According to HSE06, SrAgSb (strontium silver antimonide) (P6̄2m) has a computed E_g^SOC of 0.07 eV.

At the r²SCAN level, Mn₂TiTe₄ (manganese titanium telluride) (C2/m) shows a computed E_g^SOC of 0.00 eV.